Crystal  Method  Magnetic moment per formula unit [μB]
cubic antiperovskite Mg3SbN  r2SCANh  0.00